Calculated properties

Hg1 Lu2 Ni2 (Cmmm) by r²SCAN -> magnetic moment 0.00 μB per formula unit
Fe4 Ni1 (C2/m) by GGA-PBE (remark: other calculations of this phase find no net moment) -> magnetic moment 10.51 μB per formula unit
Br6 K2 Os1 (C2/m) by vdW-DF-C09 (remark: other calculations of this phase find no net moment) -> magnetic moment 2.00 μB per formula unit
Cs2AgGeBr2Cl4 (I4/mmm) by r²SCAN+rVV10 -> magnetic moment 0.00 μB per formula unit